Simulation summary

| Crystal | Space group | Case | Method | Remark | Result | measured |
|---|---|---|---|---|---|---|
| KMn(SO₄)₂ | P1̄, no. 2 | - | r²SCAN+U | - | electron m* at 7° relative to the a axis 4.2 m₀; electron effective mass at 16° from the normal to the ac plane 24 m₀ | - |
| ordered Ta₀.₅Nb₀.₅CoSi | P4̄m2, no. 115 | +1.5% biaxial strain in the (001) plane | GGA-PBEsol | doubtful | average ε∞ 21.22; zero-frequency electronic refractive index (directional average) 4.606 | - |
| Sc₇CoCl₁₂ | R3̄, no. 148 | neutral Co-on-Cl antisite (site 1 of 2), 40-atom cell, from the pure elements | MACE-MPA-0 (machine-learned potential) | - | formation energy E_f 5.6 eV | - |
| NiAs-type barium oxide | - | at 4 GPa | HSE06 hybrid DFT | - | mean atomic volume 19 Å³ per atom | - |
| MnCo₄Ge₆ | I4̄2m, no. 121 | - | r2SCAN meta-GGA | - | ΔHf -0.1 eV atom⁻¹ | - |
| FeNiIr₂ | I4/mmm, no. 139 | - | r2SCAN meta-GGA | - | closest Fe–Ir contact distance 2.60 Å; closest Ni–Ir contact distance 2.60 Å | - |
| NaCl-type erbium bismuthide | - | - | r²SCAN+rVV10 | 4f levels left out | computed band gap 0.0 eV | - |
| Au₂O₃ (gold(III) oxide) | Fdd2, no. 43 | substitutional C impurity at the O site, site 16b at 0.02 0.33 0.13 | r²SCAN with HSE06 band edges | further charges may be stable | free-to-bound emission linewidth at room temperature (hole capture in charge state -1) 0.29 eV | - |
| LaOs2B2 | Fddd | - | r2SCAN meta-GGA | - | plasma energy 2.88 eV; Fermi velocity vF (rms) 4.01 ×10⁵ m/s; bulk resistivity × electron mean free path 25.3 ×10⁻¹⁶ Ω m²; plasma frequency along the direction where it is lowest 2.05 eV; ωp,max 3.22 eV; ρλ product along the best axis 20.8 ×10⁻¹⁶ Ω m² | - |
| NbRh(100) surface | P2/m, no. 10 | NbRh termination above Nb | r2SCAN meta-GGA | - | electron work function 4.5 eV | - |
| CaB₅O₈(OH)·H₂O | P2₁/c, no. 14 | substitutional Si impurity at the B site, site 4e at 0.32 0.05 0.65 | r²SCAN+rVV10 with HSE06 band edges | - | (−1/+1) level relative to the valence band maximum 4.64 eV; (−1/+1) level's depth below the conduction band minimum 2.68 eV | - |
| SnO | P212121 | - | r2SCAN meta-GGA | - | low-frequency dielectric constant 13 | SnO (tP4, P4/nmm): static permittivity 9.72 |
| ZnInAsSe | R3m, no. 160 | p-type conduction | r²SCAN+SOC | The undoped crystal's own electrons and holes change the coefficient by 10 μV/K or more up to 10¹⁹ per cm³ at 900 K, and the second set's often at heavier doping and lower temperature too. Those values hang on the gap, and on giving electrons and holes the same relaxation time. r2SCAN usually makes a gap too narrow. HSE06 gives these bands a gap of 0.90 eV | maximum S²σ/τ at room temperature 5.4 ×10¹⁰ W/(m K² s); maximum S²σ/τ at 600 K 17 ×10¹⁰ W/(m K² s); maximum S²σ/τ at 900 K 33 ×10¹⁰ W/(m K² s) | - |
| Ba₂WN₃ | P1̄, no. 2 | - | r²SCAN shifted to the HSE06 gap | - | n (λ = 589 nm, E at 24° to a) 2.54; principal refractive index at 589 nm approximately along b* 2.76; principal index of refraction at λ = 589 nm with vibration direction 47° from c 3.00 | - |
| NiV2Te4 | C2/m | - | r2SCAN meta-GGA | - | avg. Bader vol. (Ni) 13.1 Å3; avg. Bader vol. (V) 12.0 Å3; avg. Bader vol. (Te) 31.4 Å3 | - |
| La₂Ag₃Zn | Pmm2, no. 25 | - | r2SCAN meta-GGA | - | plasma energy 3.85 eV; Fermi velocity vF (rms) 4.55 ×10⁵ m/s; bulk resistivity × electron mean free path 16.8 ×10⁻¹⁶ Ω m²; plasma frequency along the direction where it is lowest 3.56 eV; ωp,max 4.34 eV; ρλ product along the best axis 13.9 ×10⁻¹⁶ Ω m² | - |